PBEsol+DMFT predicts that RhPdO2 delafossite (-1% uniaxial strain along [11-20]) has an electronic heat capacity coefficient of 1.848 mJ/(mol K²). r2SCAN+rVV10 gives Ir2 Sn1 Te6 (C2/m) a hull distance of 106 meV per atom, an atomization energy per atom of 3.95 eV per atom, a D(EF) of 0.40 per eV per atom, an unenhanced Sommerfeld coefficient γ of 8.37 mJ/(mol K²), a density ρ of 8.59 g/cm³ and a formation enthalpy with spin-orbit coupling of -0.194 eV per atom. r2SCAN meta-GGA gives Rh1 Ru1 Sn4 (I4/mcm) a hull distance of 80 meV per atom, an atomization energy per atom of 4.33 eV per atom, a D(EF) of 0.43 per eV per atom, an unenhanced Sommerfeld coefficient γ of 6.12 mJ/(mol K²), a density ρ of 9.48 g/cm³ and a formation enthalpy with spin-orbit coupling of -0.199 eV per atom. r2SCAN meta-GGA gives La1 Ru2 Sn2 Y1 (Cm) a hull distance of 72 meV per atom, an atomization energy per atom of 5.08 eV per atom, a D(EF) of 0.33 per eV per atom, an unenhanced Sommerfeld coefficient γ of 4.62 mJ/(mol K²), a density ρ of 7.92 g/cm³ and a formation enthalpy with spin-orbit coupling of -0.552 eV per atom. r2SCAN+U predicts that MgMnF5 (P-1) has a lattice vibrational entropy at 50 K of 10.5 J/(mol K), a lattice vibrational entropy at 100 K of 39.9 J/(mol K), a lattice vibrational entropy at 200 K of 104.3 J/(mol K), a lattice vibrational entropy at 298 K of 156.8 J/(mol K), a lattice vibrational entropy at 600 K of 266.0 J/(mol K) and a lattice vibrational entropy at 1000 K of 352.1 J/(mol K). r2SCAN meta-GGA gives Sr8IrGa2 (C2/m) a hull distance of 99 meV per atom, an atomization energy per atom of 2.66 eV per atom, a D(EF) of 0.87 per eV per atom, an unenhanced Sommerfeld coefficient γ of 22.5 mJ/(mol K²), a density ρ of 4.31 g/cm³ and a formation enthalpy with spin-orbit coupling of -0.182 eV per atom. r2SCAN meta-GGA gives Ca1 In12 La3 (P4/mmm) a hull distance of 21 meV per atom, an atomization energy per atom of 3.21 eV per atom, a D(EF) of 0.58 per eV per atom, an unenhanced Sommerfeld coefficient γ of 21.8 mJ/(mol K²) and a density ρ of 7.11 g/cm³. r2SCAN meta-GGA predicts that Al1 Cu1 Pd1 Zn1 (P4mm) has a hull distance of 46 meV per atom, an atomization energy per atom of 3.74 eV per atom, a D(EF) of 0.27 per eV per atom, an unenhanced Sommerfeld coefficient γ of 2.52 mJ/(mol K²) and a density ρ of 8.13 g/cm³. PET-OMat, harmonic, at constant volume, on a structure that the potential relaxed and DFT didn't predicts that In2RuO5 (Pnma) has a MLIP harmonic CV(298 K) of 158.4 J/(mol K). a learned potential, quasi-harmonic to first order, at constant pressure, without any electrons' part, on a structure that the potential relaxed and DFT didn't predicts that Cu1 In1 Mn2 Te4 (I-42m) has a constant-pressure heat capacity at 300 K from a machine-learning potential of 193.6 J/(mol K). r2SCAN meta-GGA gives Ti6Co5Zn (Immm) a hull distance of 32 meV per atom, an atomization energy per atom of 4.79 eV per atom, a D(EF) of 0.59 per eV per atom, an unenhanced Sommerfeld coefficient γ of 16.7 mJ/(mol K²) and a density ρ of 6.54 g/cm³. r2SCAN+U gives Ce1 Na5 O4 (C2/m) a hull distance of 28 meV per atom, a D(EF) of 0.08 per eV per atom, an unenhanced Sommerfeld coefficient γ of 1.9 mJ/(mol K²) and a density ρ of 3.11 g/cm³. PBEsol+DMFT predicts that Co2 Pt2 Rh3 (C2/m) has an electronic heat capacity coefficient of 74.34 mJ/(mol K²). r2SCAN meta-GGA predicts that Ag1 Ba2 Pd2 (C2/c) has a hull distance of 16 meV per atom, an atomization energy per atom of 3.53 eV per atom, a D(EF) of 0.38 per eV per atom, an unenhanced Sommerfeld coefficient γ of 4.45 mJ/(mol K²) and a density ρ of 7.37 g/cm³. PBEsol+DMFT gives Co1 Cu11 (C2/m) an electronic heat capacity coefficient of 40.90 mJ/(mol K²). PBEsol+DMFT predicts that Mg2 Rh1 (C2/m) has an electronic heat capacity coefficient of 2.241 mJ/(mol K²).